At the PET-OMAD-S (machine-learned potential) level, Mg₅ZnO₆ (P-4m2) shows an average κL at 300 K of 25.08 W m-1 K-1, a lattice thermal conductivity perpendicular to the c axis at 300 K of 23.39 W m-1 K-1, a lattice thermal conductivity κL along c at 300 K of 28.45 W m-1 K-1 and a Tr(κL)/3 at 300 K with zero isotopic mass variance of 26.54 W m-1 K-1.
At the PET-OMat-S (machine-learned potential) level, In₃Al₂Ga₂Sb₂As₅ (Cm) shows a Debye temperature derived from elastic moduli of 260.6 K.
At the r2SCAN+U level, Sr3InCrO6 (R-3c) shows a one-dimensional r.m.s. amplitude of vibration of strontium atoms at 298 K of 0.073 angstrom, a one-dimensional r.m.s. amplitude of vibration of indium atoms at 298 K of 0.065 angstrom, a one-dimensional r.m.s. amplitude of vibration of chromium atoms at 298 K of 0.059 angstrom and a one-dimensional r.m.s. amplitude of vibration of oxygen atoms at 298 K of 0.080 angstrom.
At the r2SCAN level, BaGeB₂Se₆ (P1) shows a vib. free energy (50 K) of 42 meV per atom, a vib. free energy (100 K) of 37 meV per atom, a vib. free energy (200 K) of 18 meV per atom, a vib. free energy (298 K) of -10 meV per atom, a vib. free energy (600 K) of -138 meV per atom and a vib. free energy (1000 K) of -365 meV per atom.
According to HSE12s, Mo3Rh2Pt (P4/mmm) (on the lattice of V3Rh2Pt) has a calculated band gap of 0.00 eV.
At the r2SCAN+rVV10 level, CaHgUBr6 (P-31c) shows an effective density of states at the valence band edge at 300 K of 1.5e+19 cm⁻³, a splitting between the top valence band and the next same-spin band of 0.08 eV and a splitting between the highest spin-up and highest spin-down valence states of 0.21 eV.
At the r2SCAN level, SrGaS₃ (P-1) (T/K = 600) shows a phonon frequency below which 50% of the heat is carried of 36 cm-1 and a phonon frequency below which 90% of the heat is carried of 109 cm-1.
At the r2SCAN shifted to the HSE06 gap level, KRh(SeO₄)₂ (R-3) shows a static refractive index n(0) of 1.87, a high-frequency dielectric constant of 3.51, a refractive index at 589 nm of 1.92, a long-wavelength birefringence of 0.027, a refractive-index anisotropy at 589 nm of 0.035 and an Abbe no. of 27.
According to r2SCAN+rVV10 shifted to the HSE06 gap, C₁₆H₁₆O₃ (P-1) has a static refractive index n(0) of 1.74, a high-frequency dielectric constant of 3.01, a refractive index at 589 nm of 1.78, a long-wavelength birefringence of 0.174, a refractive-index anisotropy at 589 nm of 0.200 and an Abbe no. of 26.
At the r2SCAN level, ThCo2Al10 (Cmcm) shows a formation enthalpy of -0.34 eV per atom.
At the LDA level, MgLaYAl (F-43m) shows a lowest optical phonon frequency at Γ (imaginary shown as negative) of 142.8 cm-1.
According to r2SCAN, Mg₅AgIn₂ (Imm2) has an Ag 4d contribution to N(EF) in states per eV per Ag atom of 0.035, an In 5s contribution to N(EF) in states per eV per In atom of 0.071 and an In 5p contribution to N(EF) in states per eV per In atom of 0.38.
At the r2SCAN+rVV10 level, AgB₁₂H₁₂ (P-1) shows an E_above_hull of 33 meV per atom, a cohesive energy per atom of 4.35 eV per atom and a D_calc of 1.83 g/cc.
According to HISS, Sr2FeCuO4 (Amm2) (1 + 1 superlattice) has a highest spin moment of any atom of 3.486 Bohr magnetons.
At the r2SCAN level, Zr₂Au₃ (I4/mmm) shows a calculated band gap of 0.00 eV.
At the r2SCAN+rVV10 level, Ta₂O₅(100)/Se(10-10) shows an interface separation energy of 0.39 J/m^2, a shortest interatomic distance across the interface of 2.89 angstrom and a dipole-induced potential shift at the interface of 0.70 eV.